DFT results

Compound, Symmetry, Theory, Result
ZnSnO2, "P4/nmm, tetragonal", rev-vdW-DF2, unit-cell volume 136.7 Å³; number of formula units Z 2; volume per atom 17.09 Å³
Sr2FeTaO6, "P4/mmm, tetragonal", GGA-PBEsol, unit-cell volume 123.5 Å³; number of formula units Z 1; volume per atom 12.35 Å³
Co2ZnB, P21/m, r²SCAN, unit-cell volume (Z = 2) 78.37 Å³
NaNpWO4(SO4), C2, r2SCAN+U, unit-cell volume (Z = 2) 312.5 Å³